Computed values

We ran r2SCAN on LaSb3O9 (#63) (600 K) and found that its cubic anharmonic force as a percentage of the harmonic force at classical thermal displacements is 18, its four-phonon percentage of the total scattering rate of heat-carrying phonons is 11 and its percentage contribution of tunneling to thermal conductivity is 16.